Calculated properties

| Formula | Space group | Functional | Result |
|---|---|---|---|
| GeHf2N | P6_3/mmc | DFT (r2SCAN) | volume of the conventional unit cell 121.4 Å³; number of atoms in the cell 8; volume per atom 15.17 Å³ |
| Hg2ZnTe3 | I-4m2 | rev-vdW-DF2 | volume of the conventional unit cell 412.8 Å³; number of atoms in the cell 12 |
| Rh3Ir | P63/mmc | DFT (PBEsol) | volume of the conventional unit cell (8 atoms) 109.4 Å³ |
| GeN4Sc2Zn | I-4 | hybrid DFT (HSE06) | volume of the conventional unit cell (16 atoms) 205.6 Å³; volume per atom 12.85 Å³ |
| CuPt | C2 | MEAM (force field) | volume of the conventional unit cell (Z = 6) 163.6 Å³ |
| AuPdPt2Sr8 | P-1 | hybrid DFT (HSE06) | volume of the conventional unit cell 490.0 Å³; number of formula units Z 1 |
| Rh | Fm-3m | PET-OMat-S (machine-learned potential) | volume of the conventional unit cell (4 atoms) 56.16 Å³; volume per atom 14.04 Å³ |
| YPtSb | F-43m | DFT (PBE) | volume of the conventional unit cell 290.0 Å³; number of atoms in the cell 12; volume per atom 24.17 Å³ |
| In2SSe2 | P-3m1 | rev-vdW-DF2 | volume of the conventional unit cell (5 atoms) 125.7 Å³ |
| Pd2Zr | I4/mmm | WC | volume of the conventional unit cell 100.9 Å³; number of atoms in the cell 6; volume per atom 16.81 Å³ |
| Y3PbS4 | Pm-3m | PET-OMAD-S (machine-learned potential) | volume of the conventional unit cell 173.5 Å³; number of formula units Z 1; volume per atom 21.69 Å³ |
| Hf3P4Ti | P3m1 | r2SCAN+rVV10 | volume of the conventional unit cell 137.9 Å³; number of formula units Z 1 |
| A15 SiV3 | Pm-3n | DFT (PBEsol) | volume of the conventional unit cell (Z = 2) 100.4 Å³ |
| ScRu2 | Fd-3m | DFT (r2SCAN) | volume of the conventional unit cell 388.1 Å³; number of formula units Z 8 |
| BaBr4Tl2 | Pmmn | r2SCAN+rVV10 | volume of the conventional unit cell 471.4 Å³; number of atoms in the cell 14 |
| ordered In0.5Al0.5P | P-4m2 | DFT (PBEsol) | volume of the conventional unit cell (4 atoms) 91.02 Å³ |